1. SrYCr2O8 in F222, orthorhombic: r2SCAN+U shear modulus 35.9 GPa, E-modulus 96.9 GPa, negative ratio of transverse to axial strain 0.35, density ρ 4.04 g/cm^3, bulk modulus (K) 105 GPa, A^U 4.5
2. LiBe2BO4 in Pmn2_1, orthorhombic: r2SCAN meta-GGA shear modulus 141 GPa, E-modulus 342 GPa
3. Ti4AgIn3 in I4/mmm, tetragonal: r2SCAN meta-GGA shear modulus 59.0 GPa, E-modulus 148 GPa, negative ratio of transverse to axial strain 0.26, density ρ 7.12 g/cm^3, bulk modulus (K) 103 GPa, A^U 0.88
4. Ba2O(SeO4) in P2_1/c, monoclinic: r2SCAN meta-GGA shear modulus 21 GPa, E-modulus 55 GPa